Simulation summary

Tl3Y2CrS6 in C2/m was studied in r2SCAN, where its shortest Cr–S distance equals 2.49 Å, its shortest Y–S distance equals 2.73 Å and its shortest Tl–S distance equals 3.17 Å.
Within r2SCAN, Ta4SiB in P4/mcc is found to have a resistivity–mean free path product along the worst axis of 26.5 ×10⁻¹⁶ Ω m².
Within r2SCAN+rVV10, amorphous Al0.38Si0.28Sr0.2Hf0.14O1.131N0.319 (remark: a learned potential made the glass; this method failed its lab check; its conductivities tend to be low) is found to have a thermal conductivity (Allen-Feldman, 100 K) of 0.361 W/(m K), a thermal conductivity (Allen-Feldman, 150 K) of 0.503 W/(m K), a thermal conductivity (Allen-Feldman, 200 K) of 0.607 W/(m K), a thermal conductivity (Allen-Feldman, 250 K) of 0.683 W/(m K), a thermal conductivity (Allen-Feldman, 400 K) of 0.815 W/(m K) and a thermal conductivity (Allen-Feldman, 500 K) of 0.860 W/(m K).
Within HSE06, N on Se's site in ZnGa2Se4 in P-42m (remark: further charges may be stable) is found to have a (0/-1) acceptor level above the valence band of 0.79 eV and a (0/-1) acceptor level below the conduction band of 1.39 eV.